r2SCAN run on InGaO3 (space group R3c) finished: cell volume V (hexagonal axes) = 329.7 Å³, number of atoms in the cell = 30, volume per atom = 10.99 Å³
mBEEF run on TiHfCN (space group I-4m2) finished: cell volume (16 atoms) = 174.0 Å³
MACE-MPA-0 (machine-learned potential) run on alpha-Cr2O3 finished: volume of the unit cell (hexagonal axes) = 307.6 Å³, number of formula units Z = 6
r2SCAN run on AlTaO4 (space group P2/c) finished: cell volume V = 120.5 Å³, number of atoms in the cell = 12, volume per atom = 10.04 Å³
optB88-vdW run on Ba3HfSn2O9 (space group P4/mmm) finished: cell volume (15 atoms) = 221.7 Å³
LDA run on KAgGa2S4 (space group I-42m) finished: cell volume = 362.2 Å³, number of atoms in the cell = 16
r2SCAN+rVV10 run on π-SnS (space group P213) finished: unit cell volume (64 atoms) = 1605 Å³
PBEsol run on Ge3SiO8 (space group Immm) finished: unit-cell volume = 445.0 Å³, number of formula units Z = 4
PBEsol run on V2N (space group P42/mnm) finished: unit-cell volume = 62.29 Å³, number of atoms in the cell = 6
r2SCAN+U+rVV10 run on Ag2MnTeO6 (space group P-31c) finished: cell volume (20 atoms) = 251.0 Å³, volume per atom = 12.55 Å³
r2SCAN+rVV10 run on Ba2TaN3 (space group C2/c) finished: unit cell volume = 957.1 Å³, number of atoms in the cell = 48
r2SCAN run on TiRuRhIn (space group F-43m) finished: cell volume = 245.8 Å³, number of formula units Z = 4